- Y₂CrO₆ (No. 15), n-type carriers: r2SCAN with spin–orbit coupling (remark: The electrons are so heavy that they may hop rather than move in bands, which the calculation assumes) Seebeck coefficient at 600 K and a carrier concentration of 1e+18 cm⁻³ -810 μV K⁻¹, Seebeck coefficient at 600 K and a carrier concentration of 1e+19 cm⁻³ -612 μV K⁻¹, Seebeck coefficient at 600 K and a carrier concentration of 1e+20 cm⁻³ -414 μV K⁻¹, Seebeck coefficient at 600 K and a carrier concentration of 1e+21 cm⁻³ -222 μV K⁻¹
- Bi₂MgF₁₂ (No. 2), n-type carriers: r2SCAN with spin–orbit coupling Seebeck coefficient at 600 K and a carrier concentration of 1e+18 cm⁻³ -581 μV K⁻¹, Seebeck coefficient at 600 K and a carrier concentration of 1e+19 cm⁻³ -383 μV K⁻¹, Seebeck coefficient at 600 K and a carrier concentration of 1e+20 cm⁻³ -196 μV K⁻¹, Seebeck coefficient at 600 K and a carrier concentration of 1e+21 cm⁻³ -56 μV K⁻¹
- InOBr (No. 59), holes: HSE06 with spin–orbit coupling Seebeck coefficient at 600 K and a carrier concentration of 1e+18 cm⁻³ 704 μV K⁻¹, Seebeck coefficient at 600 K and a carrier concentration of 1e+19 cm⁻³ 506 μV K⁻¹, Seebeck coefficient at 600 K and a carrier concentration of 1e+20 cm⁻³ 313 μV K⁻¹, Seebeck coefficient at 600 K and a carrier concentration of 1e+21 cm⁻³ 150 μV K⁻¹
- La₂ScInO₆ (No. 14), holes: HSE06 with spin–orbit coupling Seebeck coefficient at 600 K and a carrier concentration of 1e+18 cm⁻³ 678 μV K⁻¹, Seebeck coefficient at 600 K and a carrier concentration of 1e+19 cm⁻³ 481 μV K⁻¹, Seebeck coefficient at 600 K and a carrier concentration of 1e+20 cm⁻³ 292 μV K⁻¹, Seebeck coefficient at 600 K and a carrier concentration of 1e+21 cm⁻³ 146 μV K⁻¹
- CaS₂O₃·6H₂O (No. 2), holes: r2SCAN with spin–orbit coupling (remark: The holes are so heavy that they may hop rather than move in bands, which the calculation assumes) Seebeck coefficient at 600 K and a carrier concentration of 1e+18 cm⁻³ 813 μV K⁻¹, Seebeck coefficient at 600 K and a carrier concentration of 1e+19 cm⁻³ 614 μV K⁻¹, Seebeck coefficient at 600 K and a carrier concentration of 1e+20 cm⁻³ 416 μV K⁻¹, Seebeck coefficient at 600 K and a carrier concentration of 1e+21 cm⁻³ 213 μV K⁻¹
- YNiSb (No. 216), holes: r2SCAN with spin–orbit coupling (remark: The undoped crystal's own electrons and holes change the coefficient by 10 μV/K or more up to 10¹⁹ per cm³ at 600 K and up to 10²⁰ at 900 K, and the second set's often at heavier doping and lower temperature too. Those values hang on the gap, and on giving electrons and holes the same relaxation time. HSE06 gives these bands a gap of 0.39 eV) Seebeck coefficient at 600 K and a carrier concentration of 1e+18 cm⁻³ 109 μV K⁻¹, Seebeck coefficient at 600 K and a carrier concentration of 1e+19 cm⁻³ 299 μV K⁻¹, Seebeck coefficient at 600 K and a carrier concentration of 1e+20 cm⁻³ 186 μV K⁻¹, Seebeck coefficient at 600 K and a carrier concentration of 1e+21 cm⁻³ 65 μV K⁻¹
- SrAg2Se2 (P-3m1), electrons: HSE06 with spin–orbit coupling Seebeck coefficient at 600 K and a carrier concentration of 1e+18 cm⁻³ -346 μV K⁻¹, Seebeck coefficient at 600 K and a carrier concentration of 1e+19 cm⁻³ -164 μV K⁻¹, Seebeck coefficient at 600 K and a carrier concentration of 1e+20 cm⁻³ -51 μV K⁻¹
- AgAuF₄ (No. 140), holes: HSE06 with spin–orbit coupling (remark: The holes are so heavy that they may hop rather than move in bands, which the calculation assumes) Seebeck coefficient at 600 K and a carrier concentration of 1e+18 cm⁻³ 831 μV K⁻¹, Seebeck coefficient at 600 K and a carrier concentration of 1e+19 cm⁻³ 633 μV K⁻¹, Seebeck coefficient at 600 K and a carrier concentration of 1e+20 cm⁻³ 434 μV K⁻¹, Seebeck coefficient at 600 K and a carrier concentration of 1e+21 cm⁻³ 238 μV K⁻¹
- α-Zn3(PO4)2 (C2/c), holes: r2SCAN with spin–orbit coupling Seebeck coefficient at 600 K and a carrier concentration of 1e+18 cm⁻³ 771 μV K⁻¹, Seebeck coefficient at 600 K and a carrier concentration of 1e+19 cm⁻³ 573 μV K⁻¹, Seebeck coefficient at 600 K and a carrier concentration of 1e+20 cm⁻³ 376 μV K⁻¹, Seebeck coefficient at 600 K and a carrier concentration of 1e+21 cm⁻³ 189 μV K⁻¹
- YAgZnF₆ (No. 163), n-type carriers: r2SCAN with spin–orbit coupling Seebeck coefficient at 600 K and a carrier concentration of 1e+18 cm⁻³ -506 μV K⁻¹, Seebeck coefficient at 600 K and a carrier concentration of 1e+19 cm⁻³ -310 μV K⁻¹, Seebeck coefficient at 600 K and a carrier concentration of 1e+20 cm⁻³ -135 μV K⁻¹
- CdSe (No. 160), holes: HSE06 with spin–orbit coupling Seebeck coefficient at 600 K and a carrier concentration of 1e+18 cm⁻³ 600 μV K⁻¹, Seebeck coefficient at 600 K and a carrier concentration of 1e+19 cm⁻³ 403 μV K⁻¹, Seebeck coefficient at 600 K and a carrier concentration of 1e+20 cm⁻³ 213 μV K⁻¹, Seebeck coefficient at 600 K and a carrier concentration of 1e+21 cm⁻³ 75 μV K⁻¹
- Ba₂AuInO₄ (No. 123), n-type carriers: HSE06 with spin–orbit coupling Seebeck coefficient at 600 K and a carrier concentration of 1e+18 cm⁻³ -647 μV K⁻¹, Seebeck coefficient at 600 K and a carrier concentration of 1e+19 cm⁻³ -449 μV K⁻¹, Seebeck coefficient at 600 K and a carrier concentration of 1e+20 cm⁻³ -256 μV K⁻¹, Seebeck coefficient at 600 K and a carrier concentration of 1e+21 cm⁻³ -91 μV K⁻¹
- Mg2CdZnS4 (I-42m), electrons: r2SCAN with spin–orbit coupling Seebeck coefficient at 600 K and a carrier concentration of 1e+18 cm⁻³ -400 μV K⁻¹, Seebeck coefficient at 600 K and a carrier concentration of 1e+19 cm⁻³ -211 μV K⁻¹, Seebeck coefficient at 600 K and a carrier concentration of 1e+20 cm⁻³ -70 μV K⁻¹
- vacancy-ordered double perovskite Rb₂TiBr₆, n-type carriers: r2SCAN with spin–orbit coupling (remark: The undoped crystal's own electrons and holes change the coefficient by 10 μV/K or more up to 10¹⁸ per cm³ at 900 K, and the second set's often at heavier doping and lower temperature too. Those values hang on the gap, and on giving electrons and holes the same relaxation time. r2SCAN usually makes a gap too narrow. HSE06 gives these bands a gap of 2.51 eV) Seebeck coefficient at 600 K and a carrier concentration of 1e+18 cm⁻³ -791 μV K⁻¹, Seebeck coefficient at 600 K and a carrier concentration of 1e+19 cm⁻³ -593 μV K⁻¹, Seebeck coefficient at 600 K and a carrier concentration of 1e+20 cm⁻³ -394 μV K⁻¹, Seebeck coefficient at 600 K and a carrier concentration of 1e+21 cm⁻³ -196 μV K⁻¹
- monoclinic Ag₃VO₄, n-type carriers: HSE06 with spin–orbit coupling Seebeck coefficient at 600 K and a carrier concentration of 1e+18 cm⁻³ -661 μV K⁻¹, Seebeck coefficient at 600 K and a carrier concentration of 1e+19 cm⁻³ -462 μV K⁻¹, Seebeck coefficient at 600 K and a carrier concentration of 1e+20 cm⁻³ -265 μV K⁻¹, Seebeck coefficient at 600 K and a carrier concentration of 1e+21 cm⁻³ -82 μV K⁻¹
- ZnAlPSe (No. 160), holes: r2SCAN with spin–orbit coupling Seebeck coefficient at 600 K and a carrier concentration of 1e+18 cm⁻³ 640 μV K⁻¹, Seebeck coefficient at 600 K and a carrier concentration of 1e+19 cm⁻³ 443 μV K⁻¹, Seebeck coefficient at 600 K and a carrier concentration of 1e+20 cm⁻³ 256 μV K⁻¹, Seebeck coefficient at 600 K and a carrier concentration of 1e+21 cm⁻³ 111 μV K⁻¹